Calculated properties

At the DFT (LDA) level, ScInAl2N4 (space group P-4m2) shows a computed band gap of 1.9 eV.
According to r2SCAN+rVV10, YSn₂TaN₄ (space group C2/c) has a volume of 19 Å³/atom.
According to DFT-r2SCAN, Ti5Ge2Sb2 (space group Cmce) has a shear modulus of 51 GPa and a Young's modulus of 133 GPa.
According to DFT-PBEsol, Sc₄TiNbIn₆ (space group I4/mmm) (remark: doubtful: two programs disagree under PBEsol) has a magnetic moment of 0.1 μB/atom.
According to DFT-r2SCAN, HfZrNbAu (space group P4mm) has a unscreened plasma energy of free electrons of 5.24 eV, a least unscreened plasma energy over polarisations of 4.57 eV, a lowest plasmon of 13.99 eV, a plasmonic quality −ε1/ε2 at 633 nm of 0.27, a sunlight absorbed by an opaque piece of 38 % and a daylight through a 10 nm film of 26 %.
According to r2SCAN + spin-orbit coupling, electrons in Rb4CaBr6 (space group R-3c) has a Seebeck coefficient at 300 K (doping 1e+18 per cm³) of -368 μV/K, a Seebeck coefficient at 300 K (doping 1e+19 per cm³) of -181 μV/K and a Seebeck coefficient at 300 K (doping 1e+20 per cm³) of -53 μV/K.
When CdSO4 (Pmn21) is measured, the density is 4.7 g/cm³ (288 K). At the DFT-HSE06 level, CdSO₄ (space group Cmcm) shows a computed least direct gap of 5.33 eV, a density of 4.29 g/cm³ and an energy above competing phases of -79 meV/atom.
At the r2SCAN+U level, the (131) surface plane of YWO₄ (space group Cmmm) (top layer O, then YWO₂, from the bulk band edges) shows a surface ionization energy of 5.1 eV.
At the DFT-r2SCAN level, Fe₅Ni₄ (space group I4/mmm) shows a volume of 11 Å³/atom.
At the DFT-PBEsol level, Ta₄W₃Ir (space group Pmmm) shows a density of states within about 0.4 eV of the Fermi level of 0.524 states/eV per atom, a shear modulus (Hill average) of 110.9 GPa, a Young's modulus (Hill average) of 292.9 GPa and a Poisson's ratio (Hill average) of 0.321.
At the DFT-r2SCAN level, Sr2CuO2(CO3) (space group I-42m) shows an electron density of states mass of 1.5 m_e, an effective density of conduction states at 300 K of 4.5e+19 per cm³, a distance to the next conduction band of its spin of 3.72 eV, a distance to the conduction bottom of the other spin of 0.12 eV, a hole mass of 0.54 m_e and a hole density of states mass of 1.7 m_e.
At the DFT-HSE06 level, the (111̄) surface plane of Hg₃ZrS₂Cl₆ (space group P2₁/c) (top layer Hg, then Cl, from the bulk band edges) shows a surface ionization energy of 8.0 eV.
According to r2SCAN+D3(BJ), TaReS3Te (space group P3m1) (remark: doubtful) has a lowest optical phonon at the zone centre (negative if imaginary) of 22.64 cm⁻¹.
According to DFT-r2SCAN, a dilute Sb solute in YNi2Si (space group Pnma) (remark: it replaces Si) has a heat of solution at saturation of 1.40 eV and a change of volume of 10.9 Å³ per solute atom.
At the DFT-r2SCAN level, Ba₂Cu₆P₅ (space group I4/mmm) shows a field gradient Vzz (Ba) of -2.82 ×10²¹ V/m², a field gradient's asymmetry (Ba) of 0.00, a quadrupole coupling size (Ba) of 16.1 MHz and a highest NQR line (Ba) of 8.04 MHz.
At the DFT-r2SCAN level, Ca₂Pd₂Cd (space group Immm) shows a field gradient Vzz (Ca) of -1.89 ×10²¹ V/m², a field gradient's asymmetry (Ca) of 0.89, a quadrupole coupling size (Ca) of 1.86 MHz, a highest NQR line (Ca) of 0.365 MHz, a field gradient Vzz (Pd) of 10.1 ×10²¹ V/m² and a field gradient's asymmetry (Pd) of 0.92.